Computed values

Compound; Space group; Case; Method; Isomer shift (IS) at the Ru site relative to Ru metal [mm/s]; Electric quadrupole interaction parameter eQV_zz for ruthenium [mm/s]; Ru-site V_zz [×10²¹ V/m²]; Asymmetry parameter of the electric field gradient at Ru
Al2Ru3Pr5; I213; Ru-99 Moessbauer spectrometry; r2SCAN meta-GGA; 0.02; -1.11; -14.4; 0.90